With rev-vdW-DF2, we obtain for Cd2SeTe (P4/nmm) a conventional cell volume (8 atoms) of 205.6 Å³. With r²SCAN, we obtain for α-B6O a cell volume (hexagonal axes) of 307.0 Å³, a number of atoms in the cell of 42 and a volume per atom of 7.310 Å³. With r²SCAN, we obtain for rhombohedral Co3AlO6 (R3, rhombohedral) a volume of the conventional unit cell (hexagonal axes) of 254.4 Å³, a number of formula units Z of 3 and a volume per atom of 8.480 Å³. Calculations on Ti2IrCuGe2 (I-42d) with r²SCAN yield a unit-cell volume (24 atoms) of 395.8 Å³. Calculations on ScInS3 (P3m1) with PBE+D3(BJ) yield a unit-cell volume (Z = 1) of 119.7 Å³. With GGA-PBEsol, we obtain for tetragonal Ba2Cu3O4Cl2 (I4/mmm, tetragonal) a volume of the conventional unit cell of 416.5 Å³, a number of formula units Z of 2 and a volume per atom of 18.93 Å³. With rMS-RPBEl, we obtain for Be2TeO (P-4m2) a volume of the unit cell (4 atoms) of 55.13 Å³. Calculations on AuSnBi (Fddd) with GGA-PBEsol yield a unit cell volume (Z = 16) of 1176 Å³ and a volume per atom of 24.50 Å³. Calculations on Co4Cu3 (P3m1) with PET-OMat-S (machine-learned potential) yield a volume of the conventional unit cell of 157.5 Å³ and a number of atoms in the cell of 14. With r²SCAN, we obtain for rhombohedral Y3CoO6 (R-3, rhombohedral) a unit cell volume (hexagonal axes, Z = 6) of 777.6 Å³ and a volume per atom of 12.96 Å³. Calculations on trigonal Hf2CoCuGe2 (P3m1, trigonal) with r²SCAN yield a unit cell volume (6 atoms) of 93.90 Å³. Calculations on tetragonal BAl4N2As3 (I-4m2, tetragonal) with HSE yield a unit-cell volume of 304.8 Å³ and a number of formula units Z of 2.